First-principles data

r2SCAN+rVV10 gives FeNbS3 (No. 11) an E_exf per unit area of 21.0 meV Å⁻².

r2SCAN+rVV10 predicts that AgAlP2S6 (P21) has an E_exf per unit area of 16.3 meV Å⁻².

r2SCAN+rVV10 predicts that LaSAt (R-3m) has an E_exf per unit area of 12.7 meV Å⁻², an exfoliation energy E_exf of 41 meV atom⁻¹ and an IE (monolayer) of 6.40 eV.

r2SCAN+rVV10 gives Nb3TeBr4Cl3 (No. 156) an E_exf per unit area of 13.3 meV Å⁻², an exfoliation energy E_exf of 53 meV atom⁻¹, a vacuum level shift ΔE_vac across the layer of 0.20 eV and a single-layer thickness (outermost atoms, center to center) of 3.69 angstrom.

r2SCAN+rVV10 predicts that MnTeSe4 (No. 12) has an E_exf per unit area of 20.5 meV Å⁻², an exfoliation energy E_exf of 84 meV atom⁻¹, an interlayer binding energy for an energetically more favourable stacking of 20.8 meV Å⁻², a single-layer work function Φ of 5.28 eV and a net magnetic moment of the monolayer of 3 μB per formula unit.

r2SCAN+rVV10 predicts that MnGe2Se4 (No. 12) has an E_exf per unit area of 16.6 meV Å⁻² and a non-dispersion part of the exfoliation energy of 3.01 meV Å⁻².

r2SCAN+rVV10 predicts that Sr2CoRuSi2 (No. 115) has an E_exf per unit area of 47.1 meV Å⁻², an exfoliation energy E_exf of 130 meV atom⁻¹, a single-layer electronic density of states at the Fermi energy of 0.60 per eV per atom, a single-layer work function Φ of 2.82 eV and a single-layer thickness (outermost atoms, center to center) of 5.07 angstrom.

r2SCAN+rVV10 gives As2SO6 (No. 18) an E_exf per unit area of 21.7 meV Å⁻² and a non-dispersion part of the exfoliation energy of 9.58 meV Å⁻².

r2SCAN+rVV10 predicts that GeSeS (No. 25) has an E_exf per unit area of 16.6 meV Å⁻², an exfoliation energy E_exf of 70 meV atom⁻¹, a vacuum level shift ΔE_vac across the layer of 0.40 eV and a single-layer thickness (outermost atoms, center to center) of 2.92 angstrom.

r2SCAN+rVV10 predicts that LiSnBr3 (Cmc21) has an E_exf per unit area of 12.4 meV Å⁻², an exfoliation energy E_exf of 71 meV atom⁻¹ and an interlayer binding energy for an energetically more favourable stacking of 14.0 meV Å⁻².

r2SCAN+rVV10 gives ScTa2S6 (C2/m) an E_exf per unit area of 20.8 meV Å⁻² and a non-dispersion part of the exfoliation energy of 4.45 meV Å⁻².

r2SCAN+rVV10 gives La2GeI2 (No. 166) an E_exf per unit area of 12.8 meV Å⁻², an exfoliation energy E_exf of 44 meV atom⁻¹ and an IE (monolayer) of 5.07 eV.

r2SCAN+rVV10 gives BiTaF8 (No. 11) an E_exf per unit area of 22.0 meV Å⁻², an exfoliation energy E_exf of 53 meV atom⁻¹ and an IE (monolayer) of 9.34 eV.

r2SCAN+rVV10 gives V2MoTe6 (C2/m) an E_exf per unit area of 22.2 meV Å⁻², an exfoliation energy E_exf of 82 meV atom⁻¹ and an IE (monolayer) of 4.87 eV.